Calculated properties

When Cd2HgSTe4Zn2 (P1) (P1-ordered, unlike-pair fraction 56%) is calculated with LC-ωPBE (remark: doubtful: it includes the strain energy of another functional's geometry), the energy relative to the ordered C2 structure is 4.510 meV/atom.
We ran HSE06+D3 on As2SO2 (P1) (P1 order with 44% unlike pairs) and found that its energy relative to the ordered C2 structure is -28.79 meV/atom.